Formula & Symmetry & System & Method & Result \\
\hline
IrNi$_{2}$ & I4/mmm & Pt substitutional on Ni (PtNi), 1 of 18 replaced & optB86b-vdW & density of electronic states g(E) within roughly 0.4 eV on either side of the Fermi level 1.681 states/eV per atom \\
Nb$_{2}$TiSnS$_{8}$ & P-1 & - & HSE06+D3(BJ) & density of electronic states g(E) within roughly 0.4 eV on either side of the Fermi level 0.342 states/eV per atom \\
Ba$_{2}$IrCu & R3m & neutral Cu vacancy defect (VCu), 28-atom simulation cell & HSE12 & density of electronic states g(E) within roughly 0.4 eV on either side of the Fermi level 0.444 states/eV per atom \\
In3Bi3Se8 & R-3m & - & BEEF-vdW & density of electronic states g(E) within roughly 0.4 eV on either side of the Fermi level 0.249 states/eV per atom \\
NiPt2Au9 & C2/m & +3% biaxial strain in the (001) plane & r2SCAN meta-GGA & density of electronic states g(E) within roughly 0.4 eV on either side of the Fermi level 0.540 states/eV per atom; energy difference ΔE with respect to the unstrained lattice 13.08 meV/atom; average in-plane stress (tensile positive) 4.073 GPa \\
V-phase Sc$_{2}$AlSi$_{2}$ & - & - & HSEsol & density of electronic states g(E) within roughly 0.4 eV on either side of the Fermi level 0.270 states/eV per atom \\
Ta5C2N3 & P-6m2 & neutral N vacancy (site 2 of 2), 40-atom cell & GGA-PBEsol & density of electronic states g(E) within roughly 0.4 eV on either side of the Fermi level 0.401 states/eV per atom \\
Ta$_{2}$VW$_{3}$ & P4/mmm & neutral antisite vanadium on the Ta sublattice, 24-atom simulation cell & r2SCAN meta-GGA & density of electronic states g(E) within roughly 0.4 eV on either side of the Fermi level 0.800 states/eV per atom \\
BaLa8Ir4 & P-1 & neutral La interstitial, 26-atom cell & GGA-PBEsol & density of electronic states g(E) within roughly 0.4 eV on either side of the Fermi level 1.023 states/eV per atom \\
Ru$_{2}$Ni$_{4}$Al$_{3}$Ge$_{3}$ & I4/mmm & - & DFT-LDA & density of electronic states g(E) within roughly 0.4 eV on either side of the Fermi level 0.431 states/eV per atom \\
Zr$_{8}$SiC$_{3}$ & R-3m & at 12 GPa & r2SCAN meta-GGA & density of electronic states g(E) within roughly 0.4 eV on either side of the Fermi level 0.513 states/eV per atom \\
Ag$_{4}$Zn & C2/m & Cd substitutional on Ag (CdAg), 1 of 24 replaced & WC & density of electronic states g(E) within roughly 0.4 eV on either side of the Fermi level 0.271 states/eV per atom \\